First-principles data

Compound; Space group; Method; Remark; Result
Mg3SeTe2; P6_3mc, no. 186; MACE-MPA-0 (machine-learned potential); -; "cell volume (Z = 2) 383.7 Å³; volume per atom 31.97 Å³"
LiCu2P2; I4/mmm, no. 139; r²SCAN+rVV10; -; cell volume (Z = 2) 140.0 Å³
ringwoodite (magnesium orthosilicate); -; SevenNet-l3i5 (machine-learned potential); -; "cell volume 540.8 Å³; number of formula units Z 8"
AgZnGaS3; P1, no. 1; DFT-PBEsol; doubtful: it relaxed to a cell whose proportions differ from the given one's by over 8%; cell volume (6 atoms) 123.3 Å³
Cs3NaAu2Bi2; C2/m; HSEsol; -; "cell volume 628.8 Å³; number of atoms in the cell 16; volume per atom 39.30 Å³"
Ba2Nb2O7; C2/m, no. 12; DFT-r2SCAN; -; cell volume (22 atoms) 449.0 Å³
CsBiO2; C2/c; DFT-HSE06; -; "cell volume (Z = 4) 404.8 Å³; volume per atom 25.30 Å³"
Ti2N2O; Cmc21; MACE-MPA-0 (machine-learned potential); -; "cell volume 337.1 Å³; number of formula units Z 4; volume per atom 16.86 Å³"